Computed values

Task: estimate the r2SCAN+rVV10 result for the cesium strontium ytterbium arsenide Cs2SrYbAs2 (P-4m2, no. 115).
Answer: unit cell volume (6 atoms) 228.2 Å³